Calculated properties

aluminum antimonide [#136]; r2SCAN+rVV10 shifted to the HSE06 gap; theoretical onset above band gap: 0.83 eV; onset of direct absorption at 10 per μm: 2.74 eV; direct absorption at 589 nm: 0.80 per μm; efficiency of an ideal solar cell 0.5 μm thick by direct absorption: 12.9 %
MnO6OsRb [#149]; r2SCAN shifted to the HSE06 gap; theoretical onset above band gap: 0.03 eV; onset of direct absorption at 10 per μm: 2.88 eV; direct absorption at 589 nm: 1.6 per μm; efficiency of an ideal solar cell 0.5 μm thick by direct absorption: 22.1 %
LaCrO4Br [C2/m]; r2SCAN shifted to the HSE06 gap; theoretical onset above band gap: 0.85 eV; onset of direct absorption at 10 per μm: 2.82 eV; direct absorption at 589 nm: 0.47 per μm; efficiency of an ideal solar cell 0.5 μm thick by direct absorption: 12.1 %